First-principles data

Cu₄BaP₂ (110) (C2/m, no. 12), 3.8 Å thick by HSEsol+SOC => computed E_gap 0.0 eV
TaBa₂RbO₅ (100) (Immm, no. 71), 4.0 Å thick by HSE => computed E_gap 3.3 eV
CsSrYCl6 (P312) by r2SCAN+rVV10 => cesium 5p occupation number per atom 6.0, VBM-referenced center of mass of the occupied Cs 5p partial DOS -5.38 eV, yttrium 4d occupation number per atom 1.6, chlorine 3p occupation number per atom 5.6, VBM-referenced center of mass of the occupied Cl 3p partial DOS -0.78 eV
GaY₃ (Immm, no. 71) by r²SCAN => density of states at the Fermi level 0.83 per eV per atom
Rh₄NiSi₂ (R3̄m, no. 166) by r²SCAN => elastic modulus c11 356 GPa, elastic modulus c12 178 GPa, elastic modulus c13 159 GPa, elastic modulus c33 363 GPa, elastic modulus c44 102 GPa, elastic modulus c14 9.6 GPa
Cs2PaUSe6 (Fm-3m) by r2SCAN+rVV10 => convex hull distance ΔE_hull 1 meV/atom, cohesive energy E_c 4.62 eV per atom, mass density 6.12 g cm⁻³, DFT+SOC formation energy -1.571 eV per atom
C₂₂H₁₄N₂ (P2₁/c, no. 14), P = 4 GPa by r2SCAN+D3(BJ) => directionally averaged hole effective mass (harmonic mean) 1.542 m_e
NaFeAlH6 (P312) by HSE => computed E_g^dir 3.51 eV
LaSrGe₃ (Cmcm, no. 63) by r²SCAN => dip position in the reflection spectrum 540 nm, R at the reflectance dip 39 %
TiS₂ (titanium disulfide) (P6₃mc, no. 186) by DFT-LDA => lowest optical phonon frequency at Γ (imaginary shown as negative) 28.86 cm^-1
In2Ga2AsSbP2 (Pm), at 0.5 GPa by r²SCAN => lowest optical phonon frequency at Γ (imaginary shown as negative) 47.63 cm^-1
rhodochrosite (manganese carbonate) (R3̄c, no. 167) by r2SCAN+U => convex hull distance ΔE_hull 0.0 meV/atom, mass density 3.69 g cm⁻³ [experiment: density = 3.7 g/cm³ (rhombohedral, single crystal)]
Ta₀.₄₄Zr₀.₃₃Al₀.₂₃O₂.₁ glass by r2SCAN+rVV10 (remark: a learned potential made the glass) => average Al Born effective charge Z* 3.14 e, average O Born effective charge Z* -2.37 e, average Ta Born effective charge Z* 5.83 e, average Zr Born effective charge Z* 5.18 e
Ti₆C (P3̄1m, no. 162), at the lattice parameters of Ti₆N by HSE => lowest optical phonon frequency at Γ (imaginary shown as negative) 154.5 cm^-1
NiBaAtO₆ (C2, no. 5), temperature: 300 K by r2SCAN+U => lattice contribution to the thermal conductivity 4.3 W m-1 K-1, κ_lat without phonon-isotope scattering 4.3 W m-1 K-1, lattice thermal conductivity including grain-boundary scattering (100 nm grains) 3.1 W m-1 K-1, thermal diffusivity due to phonons 2.1 mm²/s, volumetric heat capacity at constant volume 2.10 MJ/(m³ K), heat-capacity-weighted anharmonic phonon linewidth as a percentage of frequency 1.7
Cu₂Zn₀.₅Fe₀.₅SnS₄ (I4̄2m, no. 121), random substitutional alloy by r²SCAN => mean first-shell distance R for Zn–S pairs 2.34 Å, mean first-shell distance R for Fe–S pairs 2.32 Å
Co₂As (dicobalt arsenide) (Fm3̄m, no. 225) by r²SCAN => unscreened Drude ħω_p 5.38 eV, lowest bulk plasmon energy 4.88 eV, spectral width of the transmission window above the plasmon 0.00 eV, Q_LSP (−ε′/ε″) at 633 nm 0.20, percentage of solar radiation absorbed by an opaque slab 43 %, visible light transmission (VLT) through a 10 nm film 29 %
Ga₅Pd₅Ca₂ (Pmmm, no. 47) by r²SCAN => width of the hyperbolic region 0.00 eV, avg. Im ε_inter for λ from 800 to 2500 nm 42
a-Al₀.₈Er₀.₂O₁.₅/1L WSe₂ gate stack by dielectric-dependent PBE0 (remark: a learned potential made the glass; this method failed its lab check; 4f levels left out) => computed gate dielectric bandgap 6.829 eV
Pna2₁ ZnCl₂(010)/Pnma YCuS₂(100) junction by r2SCAN+rVV10 => ideal work of separation 0.801 J/m², minimum interfacial distance 2.25 Å, interface dipole 1.02 eV
Ga₂Zn₄Sc (Cmmm, no. 65) by r²SCAN => average volume per atom 16 Å^3/atom
YSI (Pmmn), sheet, 2 layers by rVV10 => cleaving energy 0.3 J/m²
AlCuPt₂Y (I4̄m2, no. 119) by r²SCAN => unscreened Drude ħω_p 5.20 eV, smallest principal Drude plasma energy ħω_p 5.02 eV, lowest bulk plasmon energy 13.09 eV, Q_LSP (−ε′/ε″) at 633 nm 0.59, percentage of solar radiation absorbed by an opaque slab 35 %, visible light transmission (VLT) through a 10 nm film 35 %
NiPt2 (Immm) by r²SCAN => average volume per atom 14 Å^3/atom
SnZnAsP (Cc, no. 9) by r²SCAN => strongest IR peak position 320 cm^-1, maximum IR mode intensity 231 km/mol, total IR intensity 975 km/mol, highest polar LO phonon frequency 344 cm^-1
Lu₅Gd₃O₁₂ (P1, no. 1) by r²SCAN => bulk elastic modulus 154 GPa
Fm3̄m PbTe(100)/Fm3̄m CaS(100) junction by r2SCAN+rVV10 => ideal work of separation 0.40 J/m², minimum interfacial distance 3.03 Å, interface dipole 0.49 eV
BaSi₆ON₈ (Imm2, no. 44), Mn_Si center, Wyckoff position 8e at (0.2, 0.34, 0.97) by r2SCAN with HSE06 band edges => ZPL position for hole capture by a center of charge -2 3.13 eV, Franck-Condon shift d_FC for capture of a hole by a center of charge -2 0.99 eV, average phonon energy ⟨ħω⟩ for hole trapping at a defect of charge -2 72 meV, lower bound on the Huang–Rhys factor S for hole capture in charge state -2 13.8, ΔE_b (classical, nonradiative hole capture, q = -2) 1.14 eV, E_em (radiative h⁺ capture, initial charge -2) 2.13 eV
EuAu₃(CN)₆·3H₂O (P6₃/mcm, no. 193) by r2SCAN+rVV10 => G 11.0 GPa, Young's modulus E 30.3 GPa, Poisson ratio (ν) 0.38, mass density 4.86 g cm⁻³, B 29.4 GPa, Ranganathan–Ostoja-Starzewski anisotropy index 9.5
VNiCs₂Se₄ (C2/c, no. 15) by r2SCAN+rVV10 shifted to the HSE06 gap => zero-frequency electronic refractive index 2.35, optical dielectric constant 5.51, index of refraction n for 589 nm light 2.53, optical anisotropy Δn in the long-wavelength limit 0.395, optical anisotropy Δn (589 nm) 0.579, lowest photon energy with direct absorption coefficient α_dir ≥ 1 μm⁻¹ 1.97 eV
Sn₃AlZn₄Sr₂ (P4̄m2, no. 115) by r²SCAN => avg. Im ε_inter for λ from 800 to 2500 nm 16
Ca6P3N (R-3) by r2SCAN+rVV10 => convex hull distance ΔE_hull 72 meV/atom, cohesive energy E_c 4.11 eV per atom, mass density 2.23 g cm⁻³